Simulation summary

Within r2SCAN, Sr2CmSbO6 (space group P21/c) is found to have an E_hull of 0.0 meV/atom, a cohesive energy (E_coh) of 5.52 eV per atom, a ρ of 7.26 g/cm^3, a M_tot of 0.00 μB per formula unit and a spin-orbit-corrected formation energy per atom of -2.811 eV per atom. GaAsS4 (space group I-4) was studied in HSE06, where its calculated band-gap energy equals 2.9 eV.